Calculated properties

| crystal | symmetry | theory | remark | total spin moment [μB/formula unit] |
|---|---|---|---|---|
| lithium metaantimonate (LiSbO<sub>3</sub>) | R-3 | r2SCAN meta-GGA | - | 0.00 |
| KClO4·H2O | P1 | r2SCAN+rVV10 | - | 0.00 |
| BiRuFe2O6 | R3 | r2SCAN meta-GGA | another spin order may be lower | 0.99 |
| Ni<sub>2</sub>Te | R-3m | r2SCAN+rVV10 | - | 0.00 |
| CrTi<sub>2</sub>Te<sub>6</sub> | P-3m1 | r2SCAN+rVV10 | - | 2.56 |
| Fe<sub>3</sub>Sn | Pm-3m | revTPSS | - | 7.04 |
| Ni4Al | Imma | optPBE-vdW | - | 0.45 |
| Co5Ir2 | C2/m | r2SCAN meta-GGA | - | 11.61 |
| Cr<sub>2</sub>Ga<sub>3</sub>Si | C2/m | r2SCAN meta-GGA | - | 0.98 |
| sodium hexafluoroscandate (Na<sub>3</sub>ScF<sub>6</sub>) | Fm-3m | r2SCAN+rVV10 | - | 0.00 |
| MoMn<sub>3</sub> | Cmcm | DFT-LDA | another spin order may be lower | 2.81 |
| PaMo<sub>5</sub>O<sub>16</sub> | P2 | r2SCAN+U | - | 0.00 |
| PtInGa | F-43m | r2SCAN meta-GGA | - | 0.00 |
| monobromosilane (SiH<sub>3</sub>Br) | P2<sub>1</sub>/c | r2SCAN+D4 | - | 0.00 |
| Cu2CoSnS4 | Fmm2 | WC | - | 0.00 |
| NbNi2Fe | P4/mmm | MS1 | - | 2.14 |